Simulation summary

At the DFT-HSE06 level, SrMg2N2 (P-3m1) shows a calculated least direct gap of 2.95 eV, a density of 3.83 g/cm³ and an energy above competing phases of -22 meV/atom.
At the r2SCAN+rVV10 level, NdBiI6 (C2) (remark: 4f levels left out) shows a calculated least direct gap of 3.14 eV.